Calculated properties

At the r2SCAN level, Ti2VCo3B3 in Amm2 shows a cell volume V (Z = 2) of 179.5 Å³.
At the r2SCAN+rVV10 level, chalcopyrite AgInS2 in I-42d shows a unit cell volume of 387.8 Å³ and a number of atoms in the cell of 16.
According to HISS, Ni$_{2}$LiNa$_{3}$K$_{2}$O$_{4}$ in No. 21 has a unit cell volume of 370.3 Å³ and a number of formula units Z of 2.
At the r2SCAN level, Pb$_{2}$GeSi in No. 21 shows a unit cell volume of 199.2 Å³ and a number of atoms in the cell of 8.
At the r2SCAN+U level, VAl$_{2}$O$_{4}$ in No. 63 shows a volume of the unit cell of 1076 Å³ and a number of atoms in the cell of 112.
At the PBE+U level, NaMnZrO4 in Imma shows a unit cell volume of 372.1 Å³ and a number of formula units Z of 4.
At the MACE-MPA-0+D3(BJ) (machine-learned potential) level, 3R-indium monoselenide shows a volume of the conventional unit cell (hexagonal axes) of 362.2 Å³, a number of atoms in the cell of 12 and a volume per atom of 30.19 Å³.
According to r2SCAN+D3(BJ), HfSbTe$_{4}$ in No. 12 has a conventional cell volume of 384.5 Å³, a number of formula units Z of 2 and a volume per atom of 32.04 Å³.
According to r2SCAN, BeMnF4 in I41/a has a volume of the conventional unit cell of 234.2 Å³ and a number of atoms in the cell of 24.
According to r2SCAN, AgPdY$_{2}$ in No. 123 has a unit cell volume (Z = 1) of 90.46 Å³.
According to r2SCAN, Bi$_{2}$AgPt in No. 164 has a unit-cell volume (4 atoms) of 98.32 Å³.
At the r2SCAN+rVV10 level, molybdenum triselenide in No. 71 shows a cell volume (Z = 4) of 489.0 Å³.